Calculated properties

Al3Ga2Y3 (Cmcm, No. 63) by r2SCAN -> E_above_hull 54 meV atom⁻¹, cohesive energy per atom 4.21 eV per atom, N(E_F) 0.46 per eV per atom, γ_band 8.64 mJ/(mol K²), crystal density 4.69 g/cc
Cu2K2GeS4 (P2/c, No. 13) by r2SCAN -> vibrational entropy S_vib at T = 50 K 45.0 J/(mol K), vibrational entropy S_vib at T = 100 K 122.4 J/(mol K), vibrational entropy S_vib at T = 200 K 240.3 J/(mol K), vibrational entropy S_vib at T = 298 K 321.3 J/(mol K), vibrational entropy S_vib at T = 600 K 472.5 J/(mol K), vibrational entropy S_vib at T = 1000 K 585.0 J/(mol K)